Simulation summary

r²SCAN+U gives rhombohedral Ni2BiLaO6 (space group R3) a max. atomic moment of 1.66 μB, a magnetization of 0.00 T and an E(lowest non-FM order) − E(FM) of -65.9 meV per magnetic atom.
r²SCAN+rVV10 predicts that Rb3K5Be8O12 (space group P1) has a mass density of 2.98 g/cm3, a decomposition energy (negative if stable) of 13 meV per atom and a crystal binding energy relative to isolated atoms of 4.91 eV per atom.